Calculated properties

At the PET-MAD-S 1.6 (machine-learned potential) level, intermetallic RhPtZnCd (#47) shows a unit cell volume (4 atoms) of 61.04 Å³ and a volume per atom of 15.26 Å³.
At the r2SCANh level, Sc2IrO6 (P-31m) shows a unit cell volume (9 atoms) of 99.90 Å³.
At the hybrid DFT (HSE06) level, the lead palladium fluoride PbPdF6 (#148) shows a unit cell volume (hexagonal axes) of 391.4 Å³ and a number of formula units Z of 3.
At the DFT (r2SCAN) level, Fe3IO6Sr2 (#42) shows a unit cell volume of 1851 Å³, a number of formula units Z of 8 and a volume per atom of 19.28 Å³.
According to DFT-PBEsol, HgSeTeZn (#156) has a unit cell volume of 113.5 Å³ and a number of atoms in the cell of 4.
According to hybrid DFT (HSE06), iseite (Mn2Mo3O8) has a unit cell volume of 296.7 Å³ and a number of formula units Z of 2.
At the DFT (LDA) level, intermetallic MgCo2Al3 (#123) shows a unit cell volume of 80.07 Å³ and a number of formula units Z of 1.
At the r2SCAN+rVV10 level, the barium strontium oxide BaSr4O5 (#12) shows a unit cell volume of 355.4 Å³ and a number of formula units Z of 2.
At the DFT-PBE level, intermetallic CoNiCu (#44) shows a unit cell volume (Z = 2) of 67.29 Å³.
At the r2SCAN+U level, Cs4Mo2O9 (#1) shows a unit cell volume of 1342 Å³ and a number of atoms in the cell of 60.
At the PET-MAD-S 1.6 (machine-learned potential) level, intermetallic YAgAl (#189) shows a unit cell volume of 192.6 Å³ and a number of formula units Z of 3.
According to DFT-PBEsol, MoTiCSi (R3m) has a unit cell volume (hexagonal axes) of 153.2 Å³ and a number of formula units Z of 3.
At the DFT (r2SCAN) level, the indium copper antimonide InCuSb (#216) shows a unit cell volume of 266.1 Å³, a number of formula units Z of 4 and a volume per atom of 22.18 Å³.
At the hybrid DFT (HSE06) level, intermetallic TaNb2W3 (#123) shows a unit cell volume of 100.0 Å³, a number of formula units Z of 1 and a volume per atom of 16.67 Å³.
According to DFT-PBE, the calcium osmium beryllium hydride CaOsBeH6 (#160) has a unit cell volume (hexagonal axes, Z = 3) of 250.3 Å³.
According to DFT-PBEsol, Ge2Si2TiZr (#5) has a unit cell volume of 190.0 Å³ and a number of formula units Z of 2.
At the DFT (r2SCAN) level, cubic perovskite AgF3Mg shows a unit cell volume (Z = 1) of 59.80 Å³ and a volume per atom of 11.96 Å³.
According to DFT (r2SCAN), AlGaHf2Sb4Zr10 (#44) has a unit cell volume (36 atoms) of 792.0 Å³.
At the DFT-PBE level, the tungsten molybdenum oxide W2MoO9 (#164) shows a unit cell volume (12 atoms) of 168.4 Å³.
At the DFT (LDA) level, the zirconium nitride Zr3N (#182) shows a unit cell volume (8 atoms) of 139.3 Å³.
At the DFT-PBE level, ZnZrF6 (P-31c) shows a unit cell volume (16 atoms) of 239.5 Å³.
According to r2SCAN+U, SrMo2O4 (I41/amd) has a unit cell volume (28 atoms) of 404.9 Å³.
At the WC level, intermetallic MgZrAuZn (#216) shows a unit cell volume (16 atoms) of 282.6 Å³ and a volume per atom of 17.67 Å³.
At the PET-OMat-S (machine-learned potential) level, Ag3In4Bi (Pm) shows a unit cell volume (8 atoms) of 195.9 Å³ and a volume per atom of 24.49 Å³.
According to DFT-PBE, the barium strontium tin oxide Ba3SrSn4O12 (#25) has a unit cell volume of 297.3 Å³, a number of formula units Z of 1 and a volume per atom of 14.86 Å³.
At the DFT-PBE level, intermetallic IrSn4 (#68) shows a unit cell volume (20 atoms) of 478.0 Å³.
At the DFT (r2SCAN) level, intermetallic BaInPb (#194) shows a unit cell volume of 430.9 Å³ and a number of atoms in the cell of 12.
At the DFT (r2SCAN) level, the europium copper beryllium silicide EuCuBeSi2 (#119) shows a unit cell volume of 158.7 Å³ and a number of atoms in the cell of 10.
At the r2SCAN+rVV10 level, Hg2SeAt (C2) shows a unit cell volume (16 atoms) of 544.2 Å³.
According to PET-OMAD-S (machine-learned potential), the calcium silver antimonide CaAgSb (#216) has a unit cell volume (Z = 4) of 303.6 Å³ and a volume per atom of 25.30 Å³.
According to r2SCAN+rVV10, Sb2Se6Tl3Y (#12) has a unit cell volume of 681.4 Å³ and a number of atoms in the cell of 24.
According to DFT (r2SCAN), BO3Ru (#167) has a unit cell volume (hexagonal axes, 30 atoms) of 275.4 Å³.